Crystal	Symmetry	System	Method	Remark	Result
aluminum nitride AlN	-	point defect Sc_Al	DD-RSH-CAM	-	PL FWHM (300 K, electron capture, initial charge +1) 0.63 eV
hafnium zirconium oxide Hf3ZrO8	P-1	point defect v_Zr	r²SCAN with HSE06 band edges	further charges may be stable	PL FWHM (300 K, electron capture, initial charge -3) 0.75 eV
CsAsSe2	Pbca	point defect F_Se, site 8c at 0.14 0.03 0.42	r²SCAN+rVV10 with HSE06 band edges	-	PL FWHM (300 K, electron capture, initial charge 0) 0.31 eV
Sr4Se3S	R-3m	point defect v_Se, site 6c at 0 0 0.25	r²SCAN+rVV10 with HSE06 band edges	further charges may be stable	PL FWHM (300 K, electron capture, initial charge +2) 0.39 eV
Zn3(AsO4)2	P2_1/c	point defect v_Zn, site 4e at 0.02 0.14 0.61	r²SCAN with HSE06 band edges	-	PL FWHM (300 K, electron capture, initial charge -1) 0.77 eV
Ba5P2O2	Ima2	point defect v_P	r²SCAN+rVV10 with HSE06 band edges	further charges may be stable	spectral width of the emission at T = 300 K (h⁺ capture, initial q = +1) 0.33 eV
InSiTe3	C2/m	point defect v_Te, site 4i at 0.25 0 0.26	r²SCAN+rVV10 with HSE06 band edges	-	PL FWHM (300 K, electron capture, initial charge +1) 0.35 eV
Bi4Ti3O12	Pc	V on Ti's site, site 2a at 0.58 0.25 0.36	r²SCAN with HSE06 band edges	-	spectral width of the emission at T = 300 K (h⁺ capture, initial q = 0) 0.60 eV
SrLaGaO4	I4mm	Sr vacancy	r²SCAN with HSE06 band edges	further charges may be stable	PL FWHM (300 K, electron capture, initial charge -1) 0.67 eV
monoclinic HfO2	P21/c	H on O's site, site 4e at 0.43 0.17 0.66	r²SCAN with HSE06 band edges	-	spectral width of the emission at T = 300 K (h⁺ capture, initial q = 0) 0.61 eV
PtP2O6	Pmna	point defect v_Pt	r²SCAN with HSE06 band edges	further charges may be stable	PL FWHM (300 K, electron capture, initial charge -1) 0.68 eV
triclinic Ag2Mo2O7	-	point defect v_O, site 2i at 0.17 0.05 0.67	r²SCAN with HSE06 band edges	further charges may be stable	spectral width of the emission at T = 300 K (h⁺ capture, initial q = +1) 0.61 eV
titanium tin oxide TiSn2O4	P4_2/mbc	point defect Nb_Ti	r²SCAN with HSE06 band edges	-	spectral width of the emission at T = 300 K (h⁺ capture, initial q = 0) 0.57 eV
CaGeO3	I41/a	interstitial O	r²SCAN with HSE06 band edges	-	spectral width of the emission at T = 300 K (h⁺ capture, initial q = -2) 0.66 eV
MgO	Fm-3m	Na on Mg's site	r²SCAN with HSE06 band edges	further charges may be stable	PL FWHM (300 K, electron capture, initial charge 0) 0.70 eV
BaNiO2	Cmcm	C on O's site	r²SCAN with HSE06 band edges	further charges may be stable	spectral width of the emission at T = 300 K (h⁺ capture, initial q = -1) 0.44 eV
chalcopyrite BeSnP2	-	point defect Sn_P	r²SCAN with HSE06 band edges	-	spectral width of the emission at T = 300 K (h⁺ capture, initial q = -1) 0.25 eV
calcium actinium silver telluride CaAcAgTe3	P2_1/m	point defect v_Te, site 2e at 0.75 0.25 0.99	r²SCAN+rVV10 with HSE06 band edges	further charges may be stable	PL FWHM (300 K, electron capture, initial charge +1) 0.35 eV
ilmenite-type ZnTiO3	R-3	F on O's site	r²SCAN with HSE06 band edges	further charges may be stable	spectral width of the emission at T = 300 K (h⁺ capture, initial q = 0) 0.60 eV
ScGeSbO6	P4_2nm	point defect Al_Ge	r²SCAN with HSE06 band edges	further charges may be stable	PL FWHM (300 K, electron capture, initial charge 0) 0.67 eV
4H-SiC	-	point defect Co_Si, site 2b at 1/3 2/3 0.25	HSE06	-	spectral width of the emission at T = 300 K (h⁺ capture, initial q = -2) 0.40 eV
SrSc2(SeO3)4	P-1	point defect Sm_Sr	r²SCAN with HSE06 band edges	-	spectral width of the emission at T = 300 K (h⁺ capture, initial q = -1) 0.70 eV
BeAl2SiN4	I-42m	Mn on Al's site	r²SCAN with HSE06 band edges	-	PL FWHM (300 K, electron capture, initial charge +1) 0.64 eV
Bi2W2O9	Pbcn	Sn on Bi's site	r²SCAN with HSE06 band edges	-	spectral width of the emission at T = 300 K (h⁺ capture, initial q = -1) 0.63 eV
Ba2HfTiO6	P4mm	interstitial H	r²SCAN with HSE06 band edges	further charges may be stable	spectral width of the emission at T = 300 K (h⁺ capture, initial q = 0) 0.65 eV
CaF2	Fm-3m	interstitial Ca	DD-RSH-CAM	-	spectral width of the emission at T = 300 K (h⁺ capture, initial q = +1) 0.71 eV
CuAu-I GaAlAs2	-	point defect v_Ga	HSE06	further charges may be stable	PL FWHM (300 K, electron capture, initial charge -1) 0.25 eV
Be2Te7Cl6	Pnnm	point defect H_i	r²SCAN+rVV10 with HSE06 band edges	-	spectral width of the emission at T = 300 K (h⁺ capture, initial q = 0) 0.40 eV
ferroelectric LiNbO3	R3c	H on O's site	HSE06	further charges may be stable	spectral width of the emission at T = 300 K (h⁺ capture, initial q = 0) 0.72 eV
BaLaAgSe2S	Cmcm	point defect N_Se	r²SCAN+rVV10 with HSE06 band edges	further charges may be stable	PL FWHM (300 K, electron capture, initial charge 0) 0.37 eV
cesium telluride Cs2Te3	Cmc2_1	point defect v_Cs, site 4a at 0 0.08 0	r²SCAN+rVV10 with HSE06 band edges	-	PL FWHM (300 K, electron capture, initial charge 0) 0.22 eV
stannite-type Cu2HgSiTe4	-	point defect P_Si	r²SCAN+rVV10 with HSE06 band edges	-	spectral width of the emission at T = 300 K (h⁺ capture, initial q = 0) 0.19 eV